Calculated properties

We ran SevenNet-l3i5 (machine-learned potential) on tetragonal perovskite strontium stannate and found that its volume of the unit cell is 275.3 Å³ and its number of formula units Z is 4.

We ran DFT-PBEsol on tetragonal NbPd4 (I4/m) and found that its volume of the unit cell is 149.0 Å³ and its number of formula units Z is 2.

We ran SevenNet-0 (machine-learned potential) on orthorhombic BaMgPt2In (F222) and found that its volume of the unit cell (20 atoms) is 479.1 Å³ and its volume per atom is 23.95 Å³.

We ran r²SCAN-L on tetragonal Y2PtZn (P4/mmm) and found that its volume of the unit cell is 87.57 Å³ and its number of formula units Z is 1.

When cubic V4SiTe8 (F-43m) is calculated with DFT-PBEsol, the volume of the unit cell (Z = 4) is 1239 Å³.

When tetragonal Ti2InAl (I-4m2) is calculated with DFT-r2SCAN, the volume of the unit cell is 141.8 Å³ and the number of atoms in the cell is 8.

We ran DFT-r2SCAN on rocksalt scandium nitride and found that its volume of the unit cell (8 atoms) is 91.04 Å³.

We ran r²SCAN+rVV10 on hexagonal InAlSe3 (P61) and found that its volume of the unit cell is 796.5 Å³ and its number of formula units Z is 6.

We ran rVV10 on CSe2 (Pa-3) and found that its volume of the unit cell is 219.4 Å³, its number of atoms in the cell is 12 and its volume per atom is 18.28 Å³.

We ran r²SCAN+rVV10 on monoclinic Cs6HI2Cl3 (C2/m) and found that its volume of the unit cell is 1091 Å³, its number of atoms in the cell is 24 and its volume per atom is 45.46 Å³.

When tetragonal LaTi2Ir3 (P4/mmm) is calculated with HISS, the volume of the unit cell is 101.5 Å³ and the number of formula units Z is 1.

We ran DFT-PBE on Na3ClI2 (P-3m1) and found that its volume of the unit cell is 184.0 Å³, its number of formula units Z is 1 and its volume per atom is 30.66 Å³.

We ran MACE-MPA-0 (machine-learned potential) on orthorhombic Sc4S3 (Cmmm) and found that its volume of the unit cell (Z = 2) is 268.6 Å³ and its volume per atom is 19.18 Å³.

We ran DFT-HSE06 on rhombohedral CaHgO2 (R-3m) and found that its volume of the unit cell (hexagonal axes, 12 atoms) is 209.6 Å³ and its volume per atom is 17.47 Å³.

We ran DFT-r2SCAN on MgLa2 (Fmmm) and found that its volume of the unit cell is 399.6 Å³ and its number of atoms in the cell is 12.

When monoclinic SrYAuS3 (C2/m) is calculated with vdW-DF3-opt2, the volume of the unit cell (Z = 4) is 545.1 Å³ and the volume per atom is 22.71 Å³.

We ran optB88-vdW on 3R-NbSe2 (R3m) and found that its volume of the unit cell (hexagonal axes, Z = 3) is 207.0 Å³.

When cubic Ba2LuNbO6 (Fm-3m) is calculated with DFT-r2SCAN, the volume of the unit cell (Z = 4) is 589.6 Å³.

We ran EAM (force field) on tetragonal Pt5Al (P4/mmm) and found that its volume of the unit cell (Z = 1) is 90.67 Å³ and its volume per atom is 15.11 Å³.

When Rb2TaSI5 (I4mm) is calculated with DFT-HSE06, the volume of the unit cell (18 atoms) is 757.5 Å³ and the volume per atom is 42.08 Å³.

When RuOBrCl (Imm2) is calculated with r²SCAN+rVV10, the volume of the unit cell is 155.0 Å³ and the number of atoms in the cell is 8.

When orthorhombic GeSi3 (Fmm2) is calculated with SCAN, the volume of the unit cell (16 atoms) is 348.7 Å³.

When PtNiAgAl3 (P4mm) is calculated with PET-OMat-S (machine-learned potential), the volume of the unit cell (6 atoms) is 86.71 Å³ and the volume per atom is 14.45 Å³.

When monoclinic Cs2BeO2 (P21/c) is calculated with DFT-r2SCAN, the volume of the unit cell (Z = 4) is 444.4 Å³ and the volume per atom is 22.22 Å³.

When millerite (nickel(II) sulfide) is calculated with DFT-HSE06, the volume of the unit cell (hexagonal axes) is 266.9 Å³ and the number of atoms in the cell is 18.

We ran DFT-PBEsol on Pt2HfIn (Fm-3m) and found that its volume of the unit cell (Z = 4) is 280.6 Å³ and its volume per atom is 17.54 Å³.

When triclinic CsBi2CdO6 (P-1) is calculated with r²SCAN+rVV10, the volume of the unit cell (20 atoms) is 420.0 Å³.

We ran PBE+SOC on Cu (Fm-3m) and found that its volume of the unit cell is 47.38 Å³, its number of atoms in the cell is 4 and its volume per atom is 11.85 Å³.

When rhombohedral GaSn2Bi (R3m) is calculated with DFT-r2SCAN, the volume of the unit cell (hexagonal axes, Z = 3) is 406.2 Å³ and the volume per atom is 33.85 Å³.

We ran r²SCAN+rVV10 on tetragonal EuMnSbF (P4/nmm) and found that its volume of the unit cell (Z = 2) is 167.1 Å³.

We ran HSE06+D3 on triclinic BiAu4Sb4P7F48 (P1) and found that its volume of the unit cell is 1055 Å³, its number of formula units Z is 1 and its volume per atom is 16.48 Å³.

We ran DFT-HSE06 on Sr3VN3 (Cmcm) and found that its volume of the unit cell is 521.0 Å³ and its number of atoms in the cell is 28.